First-principles data

| crystal | symmetry | case | functional | remark | result |
|---|---|---|---|---|---|
| Rh-Ir-Cu compound Rh2Ir2Cu | P-3m1 | - | r2SCAN meta-GGA | - | D(E_F) 1.36 per eV per atom |
| lanthanum manganese iron germanide LaMnFeGe2 | I-4m2 | - | r2SCAN meta-GGA | metallic, and in good metals electrons carry most of the heat | ratio of bulk modulus to shear modulus 1.46; speed of longitudinal sound waves 4.87 km/s; v_t 2.92 km/s; mean acoustic wave velocity 3.23 km/s; Debye temperature θ_D 361 K; κ_L,min 0.84 W m-1 K-1 |
| melilite Sr2CoSi2O7 | - | (101) slab, terminated by O (out of 3 O) over Sr, 2 O (out of 3 O) and Si | r2SCAN+U | - | surface energy γ 1.0 J/m2 |
| TlTiSbO6 | P312 | - | r2SCAN meta-GGA | - | volume 12 Å^3/atom |
| mercury rhenium bromide Hg2ReBr8 | C2/m | - | HSE06 hybrid DFT | - | calculated E_g (direct) 2.19 eV |
| In2Al5Sb6As | R3m | -4.5% biaxial strain in the (0001) plane | DFT (PBEsol) | doubtful: the gap is so narrow that the bands may be crossed or inverted | calculated minimum direct energy gap 0.025 eV |
| Ti2AlC(0001)/BaO(100) interface | - | - | r2SCAN+rVV10 with HSE06 band edges | this method failed a lab check: a barrier's change between two metals on one substrate | Φ_Bn -0.125 eV; Φ_Bp 3.35 eV |
| lithium strontium antimonide LiSrSb | Pnma | for T = 600 K | r2SCAN+rVV10 | - | phonon frequency below which 50% of the heat is carried for a grain size of 100 nm 58 cm^-1; phonon frequency below which 90% of the heat is carried for a grain size of 100 nm 98 cm^-1 |
| La-Au-Sn compound LaAuSn | F-43m | for T = 600 K | r2SCAN meta-GGA | - | phonon frequency below which 50% of the heat is carried for a grain size of 100 nm 39 cm^-1; phonon frequency below which 90% of the heat is carried for a grain size of 100 nm 129 cm^-1 |
| Ba-La-Rh compound BaLaRh | R-3m | - | r2SCAN+rVV10 | - | plasma energy 2.30 eV; RMS Fermi velocity 3.86 ×10⁵ m/s; ρ·λ 38.6 ×10⁻¹⁶ Ω m²; minimum plasma energy ħω_p 2.13 eV; maximum Drude plasma frequency 2.39 eV; resistivity scaling figure of merit ρλ for the best axis 35.7 ×10⁻¹⁶ Ω m² |
| ordered InAs0.875P0.125 | F-43m | neutral In vacancy defect, lattice site 16e, (x, y, z) = (0.13, 0.13, 0.13), at the In-rich chemical potential | r2SCAN+rVV10 | - | energy of formation with atoms fixed at their unrelaxed positions 4.31 eV |
| K-Au-Sn compound K3AuSn4 | Pmmn | - | r2SCAN meta-GGA | - | root-mean-square displacement of potassium atoms along a at 298 K 0.199 Å; K rms displacement from equilibrium along b, ⟨u_b²⟩^(1/2), at 298 K 0.243 Å; rms thermal displacement of K atoms parallel to c at 298 K 0.183 Å; root-mean-square displacement of gold atoms along a at 298 K 0.185 Å; Au rms displacement from equilibrium along b, ⟨u_b²⟩^(1/2), at 298 K 0.156 Å; rms thermal displacement of Au atoms parallel to c at 298 K 0.117 Å |
| Ti6C2O | P42/mnm | dilute Zr solute on Ti's site | r2SCAN meta-GGA | - | E_sol at the solubility limit 0.57 eV; relaxation volume ΔV_rel 6.1 Å³ per solute atom |
| Mg2SnSiP4 | I-4 | - | MACE-MPA-0 (machine-learned potential) | - | volume 23 Å^3/atom |
| barium magnesium aluminum arsenide Ba2MgAl2As4 | C2/m | (20-1) slab, terminated by half a plane of Mg over As | r2SCAN+rVV10 | - | surface energy γ 0.6 J/m2 |
| La-Ru compound LaRu | P6_3/mmc | (11-20) slab, 4.9 Å thick film | HSE06 hybrid DFT | doubtful: it includes the strain energy of another functional's geometry | surface energy γ 1.0 J/m2 |
| CoPbO6At | P312 | neutral O vacancy defect, supercell size: 27 atoms | M06-SX | - | calculated HOMO-LUMO gap 1.311 eV |
| strontium zinc cobalt oxide Sr3ZnCoO6 | C2/c | (100) slab, terminated by O over SrZn, from the bulk band edges | r2SCAN+U | - | surface electron affinity 3.6 eV |
| BaCr2S4 | Pmmn | at 300 K | r2SCAN meta-GGA | - | phonon frequency below which 50% of the heat is carried 85 cm^-1; phonon frequency below which 90% of the heat is carried 193 cm^-1 |
| Ti-Mo-Pt compound Ti2MoPt | Fm-3m | - | HSE06 hybrid DFT | - | formation energy from the elements -0.8 eV per atom |
| SrCuO2 | Cmcm | - | PBEsol+U | - | highest polar LO phonon frequency 615 cm^-1 |
| cobalt gold phosphide Co6AuP4 | P-6m2 | - | r2SCAN meta-GGA | - | ρ × λ (worst axis) 38.8 ×10⁻¹⁶ Ω m² |
| cadmium beryllium oxide Cd3BeO4 | Pmn2_1 | electron carriers | HSE06 with spin–orbit coupling | - | Seebeck coefficient at 300 K and a carrier concentration of 1e+18 cm⁻³ -317 μV K⁻¹; Seebeck coefficient at 300 K and a carrier concentration of 1e+19 cm⁻³ -139 μV K⁻¹; Seebeck coefficient at 300 K and a carrier concentration of 1e+20 cm⁻³ -38 μV K⁻¹ |
| Y3InTe2 | Immm | (010) surface | r2SCAN+rVV10 | - | work function φ 3.6 eV |